Simulation summary

tetragonal Cs2USBr5 in I4mm was studied in r2SCAN+U, where its computed smallest direct gap equals 1.84 eV and its computed band gap including spin-orbit coupling equals 1.52 eV.
Within HSE06, rhombohedral Ba3Sc4O9 in R-3m is found to have a computed smallest direct gap of 5.25 eV and a computed band gap including spin-orbit coupling of 4.95 eV.
monoclinic KVS2 in C2/c was studied in HSE06, where its computed smallest direct gap equals 1.96 eV.
Within r2SCAN+rVV10, orthorhombic YInTe3 in Ama2 is found to have a computed smallest direct gap of 1.21 eV and a computed band gap including spin-orbit coupling of 0.85 eV.
monoclinic ZnAu2F8 in P21/c was studied in HSE06, where its computed smallest direct gap equals 4.00 eV.
Within HSE06, Cs5H2F3 in C2/m is found to have a computed smallest direct gap of 4.49 eV and a computed band gap including spin-orbit coupling of 4.29 eV.
triclinic C30H40S8 in P-1 was studied in HSE06, where its computed smallest direct gap equals 2.30 eV and its computed band gap including spin-orbit coupling equals 2.30 eV.
Within HSE06, tetragonal FrLiCdPo2 in I-4m2 is found to have a computed smallest direct gap of 1.31 eV, a computed band gap including spin-orbit coupling of 0.50 eV and a computed smallest direct gap including spin–orbit coupling (SOC) of 0.50 eV.
monoclinic LiSr3BiO6 in C2/c was studied in r2SCAN, where its computed smallest direct gap equals 2.94 eV and its computed band gap including spin-orbit coupling equals 2.71 eV.
Within HSE06, monoclinic Pb2GeF8 in C2/m is found to have a computed smallest direct gap of 6.25 eV, a computed band gap including spin-orbit coupling of 5.70 eV and a computed smallest direct gap including spin–orbit coupling (SOC) of 5.84 eV.
Within HSE06, monoclinic aluminium monosulfide in C2/m is found to have a computed smallest direct gap of 2.35 eV and a computed band gap including spin-orbit coupling of 2.10 eV.
rhombohedral magnesium orthotellurate in R-3 was studied in HSE06, where its computed smallest direct gap equals 5.34 eV, its computed band gap including spin-orbit coupling equals 5.11 eV and its computed smallest direct gap including spin–orbit coupling (SOC) equals 5.34 eV.